formula  symmetry  system  method  remark  calculated energy gap [eV]
TiZnGa  P-6m2  -  DFT-r2SCAN  -  0.00
Sc4Rh8Zn2CdGa  I4/mmm  -  DFT-PBEsol  -  0.00
Sr2LaMn2O7  I4mm  no spin  WC  -  0.00
BaSm2Ti3O10  Cmcm  -  DFT-r2SCAN  4f levels left out  2.43
cadmium metaarsenate (CdAs2O6)  P-31m  in the unit cell of MgAs2O6  SCAN0  -  5.72
PuO2(OH)2  C2/m  -  DFT-HSE06  -  3.15
SrMgAuGe2  I-4m2  -  HSE12+SOC  -  0.00
Mg2P2Se6  C2/m  -  r2SCAN+rVV10  -  2.32